DFT results

Calculations on trigonal La2GeI2 (P-3m1, no. 164) with r2SCAN+rVV10 yield an average QTAIM atomic volume of La of 24.2 Å³, an average QTAIM atomic volume of Ge of 38.3 Å³ and an average QTAIM atomic volume of I of 50.2 Å³. Calculations on orthorhombic iron gallium sulfide FeGa2S5 (Pmn21, no. 31) with r2SCAN+rVV10 yield a heat of formation of -0.59 eV per atom. With r2SCAN+rVV10, we obtain for amorphous Si51Ca22B14Al13 oxide (remark: a learned potential made the glass; this method failed its lab check; its conductivities tend to be low) an Allen-Feldman thermal conductivity at 100 K of 0.427 W/(m K), an Allen-Feldman thermal conductivity at 150 K of 0.580 W/(m K), an Allen-Feldman thermal conductivity at 200 K of 0.683 W/(m K), an Allen-Feldman thermal conductivity at 250 K of 0.757 W/(m K), an Allen-Feldman thermal conductivity at 400 K of 0.885 W/(m K) and an Allen-Feldman thermal conductivity at 500 K of 0.931 W/(m K). Calculations on Fe10O11 (P-1) with r2SCAN+U yield a C44 of 73.6 GPa, a C55 of 76.8 GPa, a C66 of 65.4 GPa, a C14 of 12.3 GPa, a C15 of 2.9 GPa and a C16 of -10.1 GPa. Calculations on an atomically thin sheet of silicon(IV) sulfide (bilayer, 0° twist, S over deeper-lying S) with r2SCAN+D3(BJ) yield a bilayer E_bind per unit area of 0.306 J/m^2. With r2SCAN+U, we obtain for tetragonal CeMn2Ge4O12 (P4/nbm, no. 125) a valence-band hole effective mass within the ab plane of 12 mₑ and a hole mass parallel to the c-axis of 25 mₑ. Calculations on the Ti_Si–V_N complex in beta-trisilicon tetranitride (P63/m, no. 176) with HSE06 hybrid DFT yield a pairing energy for Fermi energy at the valence band edge (isolated defects minus complex) of 0.53 eV, a pairing energy for Fermi energy at mid-gap (isolated defects minus complex) of 2.03 eV, a pairing energy for Fermi energy at the conduction band edge (isolated defects minus complex) of 0.56 eV and a pairing energy for neutral defects (isolated defects minus complex) of 1.98 eV. Calculations on Sc3Au2In (P-3m1) with r2SCAN meta-GGA yield an imaginary dielectric function ε2 (interband only) at 3 eV of 10 and an imaginary dielectric function ε2 (interband only) at 5 eV of 7.6.